First-principles data

MgCd3Se4 (P-43m) by PET-OMAD-S (machine-learned potential) => conventional cell volume (8 atoms) 221.1 Å³, volume per atom 27.64 Å³
La₂AlGaSe₆ (R3) by PBE => conventional cell volume (hexagonal axes) 970.4 Å³, number of formula units Z 3
aluminium arsenate (P3₁21) by r2SCAN => conventional cell volume (18 atoms) 247.2 Å³, volume per atom 13.74 Å³
NaCaCdP (F4̄3m) by PBEsol+D3(BJ) => conventional cell volume (16 atoms) 338.1 Å³
Hf₂Re₅Al₃ (R3̄m) by r2SCAN => conventional cell volume (hexagonal axes) 464.7 Å³, number of atoms in the cell 30, volume per atom 15.49 Å³
CrB-type scandium monosilicide by r2SCAN => conventional cell volume 144.7 Å³, number of atoms in the cell 8, volume per atom 18.08 Å³
DyCuAl (P6̄2m) by r2SCAN => conventional cell volume 170.5 Å³, number of formula units Z 3
InGeTaO₆ (P312) by r2SCAN => conventional cell volume 102.3 Å³, number of atoms in the cell 9, volume per atom 11.37 Å³
Rh₇Al (Fm3̄m) by r2SCAN => conventional cell volume 438.3 Å³, number of atoms in the cell 32
InGa₄As₃Sb₂ (R3m) by HSE06 => conventional cell volume (hexagonal axes) 793.2 Å³, number of formula units Z 3, volume per atom 26.44 Å³
Rh₂Sn₃Pb (Fmm2) by PBEsol => conventional cell volume 478.2 Å³, number of formula units Z 4
hexagonal close-packed ruthenium metal by r2SCAN, at 300 K with vibrations => conventional cell volume (2 atoms) 27.16 Å³